{"formula": "triclinic Au5In4Al", "sg": "P1", "xc": "r²SCAN", "energy above hull [meV/atom]": 96, "cohesive energy [eV/atom]": 3.24, "states at Fermi level [per eV per atom]": 0.31, "unenhanced Sommerfeld coefficient [mJ/(mol K²)]": 7.3, "density [g/cm³]": 11.58, "formation energy with spin-orbit coupling [eV/atom]": -0.216}
{"formula": "hexagonal TaV", "sg": "P63/mmc", "xc": "r²SCAN", "energy above hull [meV/atom]": 23, "cohesive energy [eV/atom]": 6.40, "states at Fermi level [per eV per atom]": 0.64, "unenhanced Sommerfeld coefficient [mJ/(mol K²)]": 3.02, "density [g/cm³]": 12.2, "formation energy with spin-orbit coupling [eV/atom]": -0.090}
{"formula": "PdPtCu14", "sg": "Amm2", "xc": "r²SCAN", "energy above hull [meV/atom]": 33, "cohesive energy [eV/atom]": 4.06, "states at Fermi level [per eV per atom]": 0.31, "unenhanced Sommerfeld coefficient [mJ/(mol K²)]": 11.7, "density [g/cm³]": 10.28, "formation energy with spin-orbit coupling [eV/atom]": -0.034}
{"formula": "La3Rh", "sg": "Cmcm", "xc": "r²SCAN", "energy above hull [meV/atom]": 38, "cohesive energy [eV/atom]": 4.75, "states at Fermi level [per eV per atom]": 1.14, "unenhanced Sommerfeld coefficient [mJ/(mol K²)]": 10.72, "density [g/cm³]": 6.80}
{"formula": "YMnBr", "sg": "P-3m1", "xc": "r²SCAN+rVV10", "energy above hull [meV/atom]": 27, "cohesive energy [eV/atom]": 4.09, "states at Fermi level [per eV per atom]": 0.29, "unenhanced Sommerfeld coefficient [mJ/(mol K²)]": 2.04, "density [g/cm³]": 4.94}
{"formula": "cubic Sc12Co6Pd", "sg": "Im-3", "xc": "r²SCAN", "energy above hull [meV/atom]": 86, "cohesive energy [eV/atom]": 4.46, "states at Fermi level [per eV per atom]": 0.77, "unenhanced Sommerfeld coefficient [mJ/(mol K²)]": 34.8, "density [g/cm³]": 4.70}
{"formula": "AuTe2Se", "sg": "C2/m", "xc": "r²SCAN+rVV10", "energy above hull [meV/atom]": 96, "cohesive energy [eV/atom]": 2.88, "states at Fermi level [per eV per atom]": 0.50, "unenhanced Sommerfeld coefficient [mJ/(mol K²)]": 4.68, "density [g/cm³]": 8.74, "formation energy with spin-orbit coupling [eV/atom]": -0.005}
{"formula": "monoclinic FeCo5", "sg": "C2/m", "xc": "r²SCAN", "energy above hull [meV/atom]": 71, "cohesive energy [eV/atom]": 4.72, "states at Fermi level [per eV per atom]": 0.69, "unenhanced Sommerfeld coefficient [mJ/(mol K²)]": 9.78, "density [g/cm³]": 8.83}
{"formula": "tetragonal Ca2ScNi7P3", "sg": "I-4m2", "xc": "r²SCAN", "energy above hull [meV/atom]": 40, "cohesive energy [eV/atom]": 4.65, "states at Fermi level [per eV per atom]": 0.49, "unenhanced Sommerfeld coefficient [mJ/(mol K²)]": 15.1, "density [g/cm³]": 5.67}
{"formula": "tetragonal CrPd2Pt5", "sg": "I4/mmm", "xc": "r²SCAN", "energy above hull [meV/atom]": 0.0, "cohesive energy [eV/atom]": 5.21, "states at Fermi level [per eV per atom]": 1.34, "unenhanced Sommerfeld coefficient [mJ/(mol K²)]": 25.28, "density [g/cm³]": 17.21, "formation energy with spin-orbit coupling [eV/atom]": -0.195}
{"formula": "trigonal Rb3Cu2MnBr8", "sg": "P-3m1", "xc": "r²SCAN+U+rVV10", "energy above hull [meV/atom]": 52, "states at Fermi level [per eV per atom]": 0.32, "unenhanced Sommerfeld coefficient [mJ/(mol K²)]": 10.6, "density [g/cm³]": 4.06}
{"formula": "Sc2Ni3Si", "sg": "R-3m", "xc": "r²SCAN", "energy above hull [meV/atom]": 23, "cohesive energy [eV/atom]": 5.16, "states at Fermi level [per eV per atom]": 0.48, "unenhanced Sommerfeld coefficient [mJ/(mol K²)]": 6.78, "density [g/cm³]": 5.97}
{"formula": "tetragonal MgZn12", "sg": "I4/mmm", "xc": "r²SCAN", "energy above hull [meV/atom]": 36, "cohesive energy [eV/atom]": 1.50, "states at Fermi level [per eV per atom]": 0.25, "unenhanced Sommerfeld coefficient [mJ/(mol K²)]": 7.5, "density [g/cm³]": 6.89}
{"formula": "tetragonal La2Co4InGe3", "sg": "P-4m2", "xc": "r²SCAN", "energy above hull [meV/atom]": 137, "cohesive energy [eV/atom]": 4.45, "states at Fermi level [per eV per atom]": 0.55, "unenhanced Sommerfeld coefficient [mJ/(mol K²)]": 12.9, "density [g/cm³]": 7.64}
{"formula": "monoclinic Co2VTe6", "sg": "C2/m", "xc": "r²SCAN+rVV10", "energy above hull [meV/atom]": 82, "cohesive energy [eV/atom]": 3.55, "states at Fermi level [per eV per atom]": 0.37, "unenhanced Sommerfeld coefficient [mJ/(mol K²)]": 7.92, "density [g/cm³]": 7.09, "formation energy with spin-orbit coupling [eV/atom]": -0.225}
{"formula": "rhombohedral Sc8CTe4Se3", "sg": "R-3m", "xc": "r²SCAN", "energy above hull [meV/atom]": 39, "cohesive energy [eV/atom]": 4.98, "states at Fermi level [per eV per atom]": 0.40, "unenhanced Sommerfeld coefficient [mJ/(mol K²)]": 14.9, "density [g/cm³]": 5.32, "formation energy with spin-orbit coupling [eV/atom]": -1.444}
{"formula": "tetragonal RaIr2As2", "sg": "I4/mmm", "xc": "r²SCAN", "energy above hull [meV/atom]": 0.0, "cohesive energy [eV/atom]": 4.98, "states at Fermi level [per eV per atom]": 0.53, "unenhanced Sommerfeld coefficient [mJ/(mol K²)]": 6.20, "density [g/cm³]": 11.33, "formation energy with spin-orbit coupling [eV/atom]": -0.671}
{"formula": "hexagonal MgPtGa", "sg": "P63/mmc", "xc": "r²SCAN", "energy above hull [meV/atom]": 54, "cohesive energy [eV/atom]": 4.14, "states at Fermi level [per eV per atom]": 0.29, "unenhanced Sommerfeld coefficient [mJ/(mol K²)]": 2.07, "density [g/cm³]": 9.89, "formation energy with spin-orbit coupling [eV/atom]": -0.704}
{"formula": "cubic Ag3Mg4F12", "sg": "Im-3", "xc": "r²SCAN", "energy above hull [meV/atom]": 22, "cohesive energy [eV/atom]": 4.23, "states at Fermi level [per eV per atom]": 0.80, "unenhanced Sommerfeld coefficient [mJ/(mol K²)]": 35.9, "density [g/cm³]": 4.61}
{"formula": "orthorhombic CaPd3As", "sg": "Imma", "xc": "r²SCAN", "energy above hull [meV/atom]": 80, "cohesive energy [eV/atom]": 4.11, "states at Fermi level [per eV per atom]": 0.30, "unenhanced Sommerfeld coefficient [mJ/(mol K²)]": 3.55, "density [g/cm³]": 7.75}
{"formula": "orthorhombic FeCo3", "sg": "Immm", "xc": "r²SCAN", "energy above hull [meV/atom]": 9, "cohesive energy [eV/atom]": 4.81, "states at Fermi level [per eV per atom]": 0.71, "unenhanced Sommerfeld coefficient [mJ/(mol K²)]": 6.72, "density [g/cm³]": 8.64}
{"formula": "tetragonal Mg2Ir5ZnB2", "sg": "P4/mbm", "xc": "r²SCAN", "energy above hull [meV/atom]": 0.0, "cohesive energy [eV/atom]": 5.79, "states at Fermi level [per eV per atom]": 0.30, "unenhanced Sommerfeld coefficient [mJ/(mol K²)]": 7.0, "density [g/cm³]": 14.15, "formation energy with spin-orbit coupling [eV/atom]": -0.485}
{"formula": "monoclinic SrInSi", "sg": "C2/m", "xc": "r²SCAN", "energy above hull [meV/atom]": 54, "cohesive energy [eV/atom]": 3.42, "states at Fermi level [per eV per atom]": 0.34, "unenhanced Sommerfeld coefficient [mJ/(mol K²)]": 2.40, "density [g/cm³]": 4.84}
{"formula": "FeNi", "sg": "P63/mmc", "xc": "r²SCAN", "energy above hull [meV/atom]": 116, "cohesive energy [eV/atom]": 4.65, "states at Fermi level [per eV per atom]": 0.93, "unenhanced Sommerfeld coefficient [mJ/(mol K²)]": 4.38, "density [g/cm³]": 8.48, "measured": "FeNi (tetrataenite, P4/mmm): density 8.28 g/cm³"}